Calculated properties

Calculations on RbCuPa₂S₅ (I4/mcm, no. 140) with DFT-r2SCAN yield a minimum Cu–S interatomic distance of 2.31 Å, a minimum Pa–S interatomic distance of 2.73 Å and a minimum Rb–S interatomic distance of 3.40 Å. With DFT-r2SCAN, we obtain for Zn₂HfO₄ (C2/m, no. 12) a minimum Zn–O interatomic distance of 1.89 Å and a minimum Hf–O interatomic distance of 2.09 Å. With r2SCAN+U, we obtain for Li₂TlCrF₆ (C2/c, no. 15) a minimum Li–F interatomic distance of 1.82 Å, a minimum Cr–F interatomic distance of 1.90 Å and a minimum Tl–F interatomic distance of 2.63 Å. Calculations on LaMnRuAs2 (I-4m2) with DFT-r2SCAN yield a minimum Mn–As interatomic distance of 2.48 Å, a minimum Ru–As interatomic distance of 2.48 Å and a minimum La–As interatomic distance of 3.23 Å. Calculations on YPt₅Al (P4/mmm, no. 123) with DFT-r2SCAN yield a minimum Pt–Al interatomic distance of 2.51 Å and a minimum Y–Pt interatomic distance of 2.85 Å. Calculations on K4P2O6·4H2O (Cc) with DFT-r2SCAN yield a minimum H–O interatomic distance of 0.98 Å, a minimum P–O interatomic distance of 1.52 Å and a minimum K–O interatomic distance of 2.68 Å. Calculations on ScNbPd6 (P4/mmm) with DFT-r2SCAN yield a minimum Nb–Pd interatomic distance of 2.76 Å, a minimum Pd–Pd interatomic distance of 2.76 Å and a minimum Sc–Pd interatomic distance of 2.79 Å. With r2SCAN+rVV10, we obtain for Ba₆Si₂HBr₃ (C2/m, no. 12) a minimum Ba–Si interatomic distance of 3.20 Å, a minimum Ba–H interatomic distance of 3.23 Å and a minimum Ba–Br interatomic distance of 3.47 Å. With DFT-r2SCAN, we obtain for LaRhPdP₂ (P4/nmm, no. 129) a minimum Pd–P interatomic distance of 2.42 Å, a minimum Rh–P interatomic distance of 2.46 Å and a minimum La–P interatomic distance of 3.20 Å. With r2SCAN+rVV10, we obtain for Na₂Hf(OH)₆ (R3̄, no. 148) a minimum O–H interatomic distance of 0.96 Å, a minimum Hf–O interatomic distance of 2.09 Å and a minimum Na–O interatomic distance of 2.38 Å. With DFT-r2SCAN, we obtain for Fe5NiRh2 (I4/mmm) a minimum Fe–Fe interatomic distance of 2.49 Å, a minimum Fe–Ni interatomic distance of 2.49 Å and a minimum Fe–Rh interatomic distance of 2.56 Å. Calculations on rutile NiF₂ (P4₂/mnm, no. 136) with r2SCAN+U yield a minimum Ni–F interatomic distance of 2.00 Å. Calculations on FeTi3S6 (R-3) with DFT-r2SCAN yield a minimum Ti–S interatomic distance of 2.44 Å and a minimum Fe–S interatomic distance of 2.45 Å. With DFT-r2SCAN, we obtain for W2Cr3Ge (R-3m) a minimum Cr–Cr interatomic distance of 2.38 Å, a minimum Cr–Ge interatomic distance of 2.45 Å and a minimum W–Ge interatomic distance of 2.80 Å. With r2SCAN+rVV10, we obtain for aurivilliusite (Hg₂OI) a minimum Hg–O interatomic distance of 2.13 Å and a minimum Hg–I interatomic distance of 3.07 Å. Calculations on ordered Mg₀.₅Zn₀.₅TiPt₂ (R3̄m, no. 166) with DFT-r2SCAN yield a minimum Ti–Pt interatomic distance of 2.68 Å, a minimum Pt–Zn interatomic distance of 2.69 Å and a minimum Mg–Pt interatomic distance of 2.71 Å. Calculations on Sc₃RhO₆ (R3̄, no. 148) with DFT-r2SCAN yield a minimum Rh–O interatomic distance of 2.03 Å and a minimum Sc–O interatomic distance of 2.06 Å. With DFT-r2SCAN, we obtain for PdGeSb (P2₁/c, no. 14) a minimum Pd–Ge interatomic distance of 2.51 Å and a minimum Pd–Sb interatomic distance of 2.70 Å. With r2SCAN+rVV10, we obtain for Sr₂GeP₂ (P2₁/c, no. 14) a minimum Ge–P interatomic distance of 2.28 Å and a minimum Sr–P interatomic distance of 3.02 Å. With r2SCAN+U+rVV10, we obtain for CoMoTeO₆ (P2₁2₁2, no. 18) a minimum Mo–O interatomic distance of 1.71 Å, a minimum Te–O interatomic distance of 1.91 Å and a minimum Co–O interatomic distance of 2.07 Å. With DFT-r2SCAN, we obtain for Pd12Cu3In (P4/mmm) a minimum Pd–Cu interatomic distance of 2.70 Å, a minimum Pd–Pd interatomic distance of 2.70 Å and a minimum Pd–In interatomic distance of 2.75 Å. Calculations on Bi₄SeS₂ (R3̄m, no. 166) with r2SCAN+rVV10 yield a minimum Bi–S interatomic distance of 2.78 Å, a minimum Bi–Bi interatomic distance of 3.00 Å and a minimum Bi–Se interatomic distance of 3.07 Å. Calculations on Lu₃AgO₆ (P1̄, no. 2) with DFT-r2SCAN yield a minimum Ag–O interatomic distance of 2.00 Å and a minimum Lu–O interatomic distance of 2.17 Å. With DFT-r2SCAN, we obtain for MgIrAs (P6̄2m, no. 189) a minimum Ir–As interatomic distance of 2.52 Å and a minimum Mg–As interatomic distance of 2.75 Å. With r2SCAN+rVV10, we obtain for La₃InSe₆ (Cmc2₁, no. 36) a minimum In–Se interatomic distance of 2.56 Å and a minimum La–Se interatomic distance of 2.93 Å. Calculations on Mg₃RhCu₂In₃ (P6̄2m, no. 189) with DFT-r2SCAN yield a minimum Mg–Rh interatomic distance of 2.63 Å, a minimum Mg–Cu interatomic distance of 2.80 Å and a minimum Rh–In interatomic distance of 2.88 Å. Calculations on Ti₅Ga₃S (P6₃/mcm, no. 193) with DFT-r2SCAN yield a minimum Ti–S interatomic distance of 2.39 Å and a minimum Ti–Ga interatomic distance of 2.66 Å. Calculations on Ce₂FeIr₃Si₄ (P4̄m2, no. 115) with DFT-r2SCAN yield a minimum Fe–Si interatomic distance of 2.36 Å, a minimum Ir–Si interatomic distance of 2.36 Å and a minimum Ce–Si interatomic distance of 3.15 Å. With r2SCAN+rVV10, we obtain for Sr₅Ga₂As₆ (Pbam, no. 55) a minimum Ga–As interatomic distance of 2.48 Å, a minimum As–As interatomic distance of 2.50 Å and a minimum Sr–As interatomic distance of 3.11 Å. Calculations on C₁₁H₁₃N₅O₆ (P1̄, no. 2) with r2SCAN+rVV10 yield a minimum H–N interatomic distance of 1.03 Å, a minimum C–H interatomic distance of 1.08 Å, a minimum O–N interatomic distance of 1.24 Å, a minimum C–N interatomic distance of 1.34 Å and a minimum C–C interatomic distance of 1.37 Å. Calculations on Ti₃TaIr₂ (P4/mmm, no. 123) with DFT-r2SCAN yield a minimum Ti–Ir interatomic distance of 2.67 Å and a minimum Ti–Ta interatomic distance of 2.79 Å. Calculations on LaBr₃ (Cmcm, no. 63) with r2SCAN+rVV10 yield a minimum La–Br interatomic distance of 2.98 Å.